CdBe4Te5 [P-4m2], temperature: 300 by HSE06 hybrid DFT -> phonon thermal conductivity along c at 300 K from Boltzmann transport calculations with the HSE06 hybrid functional 4.78 W/m-K